Simulation summary

Mg6SnO8 (Fm-3m), N on O's site, site 24e at 0.24 0 0, in the growth that favours it most
functional: r2SCAN with HSE06 band edges
remark: The perfect crystal gains by a distortion that a defect or a carrier set off in another calculation, so it is probably unstable at 0 K, and these numbers are for the undistorted form
formation energy with Fermi level in mid gap: 3.45 eV

Y3ScO6 (Cmc21), V_O, site 8b at 0.16 0.01 0.27, in the growth that favours it most
functional: r2SCAN with HSE06 band edges
formation energy with Fermi level in mid gap: -1.84 eV

Pb2SmAl3O8 (Pn-3m), Tb_Sm, in the growth that favours it most
functional: r2SCAN with HSE06 band edges
remark: further charges may be stable; The perfect crystal gains by a distortion that a defect or a carrier set off in another calculation, so it is probably unstable at 0 K, and these numbers are for the undistorted form
formation energy with Fermi level in mid gap: 0.18 eV

Sr2CaP2 (Ibam), O on P's site, in the growth that favours it most
functional: r2SCAN+rVV10 with HSE06 band edges
formation energy with Fermi level in mid gap: 1.89 eV

Ag5(PO4)Se (P4/nmm), interstitial Ag, in the growth that favours it most
functional: r2SCAN with HSE06 band edges
formation energy with Fermi level in mid gap: 0.23 eV

BaAg2GeSe4 (I222), H_i, in the growth that favours it most
functional: r2SCAN+rVV10 with HSE06 band edges
formation energy with Fermi level in mid gap: 1.40 eV

ordered GeSe0.75S0.25 (P-1), F_S, in the growth that favours it most
functional: r2SCAN+rVV10 with HSE06 band edges
formation energy with Fermi level in mid gap: 1.32 eV

wurtzite GaAs, Ga_As, in the growth that favours it most
functional: r2SCAN with HSE06 band edges
formation energy with Fermi level in mid gap: 1.18 eV

ScSe2 (C2/m), O_Se, site 4i at 0.19 0 0.72, in the growth that favours it most
functional: r2SCAN with HSE06 band edges
formation energy with Fermi level in mid gap: 0.87 eV

Na2HgO2 (I4/mmm), interstitial Hg, in the growth that favours it most
functional: r2SCAN with HSE06 band edges
remark: further charges may be stable
formation energy with Fermi level in mid gap: 2.74 eV

ZnBe2S3 (Fdd2), interstitial Be, in the growth that favours it most
functional: r2SCAN with HSE06 band edges
formation energy with Fermi level in mid gap: 2.70 eV

CuGePS (R3m), substitutional vanadium on the Cu site, in the growth that favours it most
functional: r2SCAN with HSE06 band edges
remark: further charges may be stable
formation energy with Fermi level in mid gap: 1.69 eV